Calculated properties

Hf4CN3 (Cmmm) by PET-MAD-S 1.6 (machine-learned potential) -> volume of the conventional unit cell (Z = 2) 189.9 Å³
TaMo2 (Cmcm) by HISS -> volume of the conventional unit cell 193.0 Å³, number of atoms in the cell 12